First-principles data

We ran DFT (r2SCAN) on Mg₂GaCr₃S₈ [R-3m] and found that its volume of the unit cell (hexagonal axes) is 798.0 Å³, its number of formula units Z is 3 and its volume per atom is 19.00 Å³.
We ran rSCAN on LaCu [R-3m] and found that its volume of the unit cell (hexagonal axes, 12 atoms) is 314.1 Å³ and its volume per atom is 26.17 Å³.
When Sc₅Ga₂N₇ [C2/m] is calculated with DFT (PBEsol), the volume of the unit cell (Z = 2) is 300.4 Å³ and the volume per atom is 10.73 Å³.
When La4Pd3Rh [P-1] is calculated with DFT (PBEsol), the volume of the unit cell is 384.7 Å³, the number of atoms in the cell is 16 and the volume per atom is 24.05 Å³.